compound  symmetry  theory  result
Pb2SnSSe2  Imm2  AM05  cell volume (12 atoms) 322.4 Å³
ZnBe₂SSe₂  Cmc2₁  PBE0  cell volume (24 atoms) 428.8 Å³; volume per atom 17.87 Å³
barium strontium nickel silicide BaSrNi₂Si₂  Imma  r2SCAN meta-GGA  cell volume 606.3 Å³; number of formula units Z 4
barium chromium hafnium oxide BaCrHfO₆  P-1  r2SCAN meta-GGA  cell volume 1015 Å³; number of atoms in the cell 72
ZnHf₂SbAs₂  P-4m2  DFT-LDA  cell volume (6 atoms) 112.0 Å³
Pd2Cl5F3  Cm  GGA-PBEsol  cell volume (20 atoms) 373.6 Å³; volume per atom 18.68 Å³
Sn3Ge3N8  Imm2  r2SCAN meta-GGA  cell volume 324.1 Å³; number of atoms in the cell 28
Na2CrF4  P21/c  r2SCAN+U  cell volume 177.0 Å³; number of atoms in the cell 14
indium gallium aluminum antimonide InGaAlSb₃  Imm2  r2SCAN+rVV10  cell volume (Z = 2) 368.0 Å³; volume per atom 30.67 Å³
MnNa₃NH₂  P4/nmm  r2SCAN+rVV10  cell volume (14 atoms) 193.2 Å³; volume per atom 13.80 Å³
cadmium tin oxide CdSnO₃  R3c  SevenNet-0 (machine-learned potential)  cell volume (hexagonal axes) 390.7 Å³; number of atoms in the cell 30
Zn₂Ba₂O₂SeTe  P3m1  SevenNet-0 (machine-learned potential)  cell volume (Z = 1) 202.0 Å³
Heusler InNi₂Zr  Fm-3m  r2SCAN meta-GGA  cell volume (Z = 4) 246.3 Å³
F  Cmce  DFT-LDA  cell volume (8 atoms) 86.48 Å³; volume per atom 10.81 Å³
CoPt3  Pm-3m  EAM (force field)  cell volume (Z = 1) 55.80 Å³
Cd4S2SeTe  Amm2  r2SCAN+SOC  cell volume 456.2 Å³; number of formula units Z 2
indium gallium arsenide In₃GaAs₄  Amm2  r2SCAN+D3(BJ)-ATM  cell volume (16 atoms) 427.4 Å³
La₂SbTe  Imma  MACE-MPA-0 (machine-learned potential)  cell volume (Z = 8) 1107 Å³
AlMnAsO₆  P312  r2SCAN+U  cell volume (9 atoms) 81.27 Å³
InAl7Sb8  C2  r2SCAN+rVV10  cell volume (64 atoms) 1907 Å³
potassium sodium tin iodide KNaSn₂I₆  R3  r2SCAN meta-GGA  cell volume (hexagonal axes, 30 atoms) 1299 Å³
Li-Pd-Ag compound LiPd₂Ag₃  P4/mmm  r2SCAN+rVV10  cell volume 93.06 Å³; number of atoms in the cell 6
Ta-Mo compound TaMo  Pm-3m  r2SCAN meta-GGA  cell volume (Z = 1) 33.30 Å³
Ni₃K₂Ge₅O₁₄  P-1  r2SCAN+U  cell volume (24 atoms) 307.0 Å³
V-phase Ni₄Nb₄Si₇  -  r2SCAN meta-GGA  cell volume 784.8 Å³; number of atoms in the cell 60; volume per atom 13.08 Å³
V₄O₁₀H  Aem2  r2SCAN+U  cell volume 737.4 Å³; number of atoms in the cell 60; volume per atom 12.29 Å³
CuZnPt₂Ba₄Sb₄  Imm2  MACE-MPA-0 (machine-learned potential)  cell volume (24 atoms) 729.7 Å³
Al₂SSe₂  Cc  r2SCAN meta-GGA  cell volume (20 atoms) 486.2 Å³
SnPtIrLaGe  P4/nmm  GGA-PBE  cell volume 210.8 Å³; number of atoms in the cell 10
hcp Ag  P6₃/mmc  r2SCAN meta-GGA  cell volume 34.74 Å³; number of atoms in the cell 2
Cs₅H₄F  C2/m  PET-MAD-S 1.6 (machine-learned potential)  cell volume (Z = 2) 620.2 Å³; volume per atom 31.01 Å³
cesium palladium bromide Cs₂PdBr₄  P4/mmm  r2SCAN meta-GGA  cell volume (7 atoms) 300.0 Å³